Computed values

HfScTa2Ga2 (Imma) was studied in SG4 (remark: doubtful), where its enthalpy of mixing ΔH_mix from the P4/nmm end members ScTaGa and HfTaGa equals 17.62 meV per atom.